Simulation summary

With r2SCAN, from the optical spectrum, we obtain for YMgPd2 (Fm-3m) a Drude plasma energy ħω_p of 6.30 eV. Calculations on Pd9Al16 (Fm-3m) with r2SCAN, from the optical spectrum yield a Drude plasma energy ħω_p of 5.89 eV.